DFT results

cubic silver hexafluoroantimonate (AgSbF6) (space group No. 206)
functional: r²SCAN
electron density of states mass: 0.55 m_e
effective density of conduction states at 300 K: 1e+19 per cm³
distance to the next conduction band: 2.12 eV
hole mass: 11 m_e
hole density of states mass: 21 m_e
effective density of valence states at 300 K: 2.5e+21 per cm³

orthorhombic MgCdSnO4 (space group No. 74)
functional: r²SCAN
electron density of states mass: 0.26 m_e
effective density of conduction states at 300 K: 3.4e+18 per cm³
distance to the next conduction band: 3.51 eV
hole mass: 2.0 m_e
hole density of states mass: 4.6 m_e
effective density of valence states at 300 K: 2.4e+20 per cm³

CsK2Ho(PO4)2 (space group P-3m1)
functional: r²SCAN
electron density of states mass: 0.47 m_e
effective density of conduction states at 300 K: 8.2e+18 per cm³
distance to the next conduction band: 0.23 eV
hole mass: 5.8 m_e
hole density of states mass: 11 m_e
effective density of valence states at 300 K: 9.5e+20 per cm³

rhombohedral lutetium bromide (LuBr3) (space group No. 148)
functional: r2SCAN+rVV10
electron density of states mass: 6.7 m_e
effective density of conduction states at 300 K: 4.3e+20 per cm³
distance to the next conduction band: 0.04 eV
hole mass: 1.4 m_e
hole density of states mass: 2.2 m_e
effective density of valence states at 300 K: 8e+19 per cm³

monoclinic Rb2PuI4Br2 (space group No. 12)
functional: r2SCAN+rVV10
electron density of states mass: 13 m_e
effective density of conduction states at 300 K: 1.2e+21 per cm³
distance to the next conduction band of its spin: 0.19 eV
hole mass: 1.2 m_e
hole density of states mass: 2.0 m_e
effective density of valence states at 300 K: 6.9e+19 per cm³

hexagonal LiMg4Ru2H13 (space group No. 194)
functional: r²SCAN
electron density of states mass: 2.0 m_e
effective density of conduction states at 300 K: 7.2e+19 per cm³
distance to the next conduction band: 0.00 eV
hole mass: 15 m_e
hole density of states mass: 18 m_e
effective density of valence states at 300 K: 1.9e+21 per cm³

orthorhombic Na3Fe2Se4 (space group No. 62)
functional: r²SCAN
electron density of states mass: 9.1 m_e
effective density of conduction states at 300 K: 6.9e+20 per cm³
distance to the next conduction band of its spin: 0.00 eV
hole mass: 5.4 m_e
hole density of states mass: 8.0 m_e
effective density of valence states at 300 K: 5.7e+20 per cm³

Tl2BeCl4 (space group P21/m)
functional: r2SCAN+rVV10
electron density of states mass: 0.83 m_e
effective density of conduction states at 300 K: 1.9e+19 per cm³
distance to the next conduction band: 0.08 eV
hole mass: 1.6 m_e
hole density of states mass: 3.9 m_e
effective density of valence states at 300 K: 1.9e+20 per cm³

triclinic RbAg2MnCl8 (space group No. 2)
functional: r2SCAN+U+rVV10
electron density of states mass: 7.0 m_e
effective density of conduction states at 300 K: 4.7e+20 per cm³
distance to the next conduction band of its spin: 0.02 eV
hole mass: 3.7 m_e
hole density of states mass: 7.9 m_e
effective density of valence states at 300 K: 5.5e+20 per cm³

trigonal AgBiCoF6 (space group No. 163)
functional: r2SCAN+U
electron density of states mass: 1.3 m_e
effective density of conduction states at 300 K: 3.8e+19 per cm³
distance to the next conduction band of its spin: 0.36 eV
hole mass: 8.2 m_e
hole density of states mass: 8.6 m_e
effective density of valence states at 300 K: 6.3e+20 per cm³

trigonal Rb2NaRhH6 (space group No. 164)
functional: r²SCAN
electron density of states mass: 2.3 m_e
effective density of conduction states at 300 K: 8.6e+19 per cm³
distance to the next conduction band: 0.49 eV
hole mass: 44 m_e
hole density of states mass: 40 m_e
effective density of valence states at 300 K: 6.3e+21 per cm³

Ag10Ge4O13 (space group P-1)
functional: r²SCAN
electron density of states mass: 0.41 m_e
effective density of conduction states at 300 K: 6.6e+18 per cm³
distance to the next conduction band: 1.50 eV
hole mass: 7.4 m_e
hole density of states mass: 7.8 m_e
effective density of valence states at 300 K: 5.5e+20 per cm³